{"formula": "HfO2PbS", "sg": "P4/mmm", "xc": "SevenNet-l3i5 (machine-learned potential)", "conventional cell volume (5 atoms) [Å³]": 88.06, "volume per atom [Å³]": 17.61}
{"formula": "Pt2Si", "sg": "I4/mmm", "xc": "rev-vdW-DF2", "conventional cell volume [Å³]": 93.80, "number of formula units Z": 2, "volume per atom [Å³]": 15.63}